First-principles data

Ba3TiO5 in P4/mmm, No. 123 by r²SCAN → volume of the conventional unit cell (Z = 1) 149.8 Å³
LiPd4O5 in P42/mmc by r²SCAN → volume of the conventional unit cell (20 atoms) 239.8 Å³, volume per atom 11.99 Å³